First-principles data

Task: estimate the GGA-PBEsol result for hexagonal Nb2Co3Ge (P6_3/mmc).
Answer: volume 12.8 Å³ per atom

Q: What does r²SCAN+D3(BJ) give for monoclinic ScAs3Se4Te2 (Cm) (remark: doubtful: it includes the strain energy of another functional's geometry)?
A: The formation energy is -0.47 eV per atom.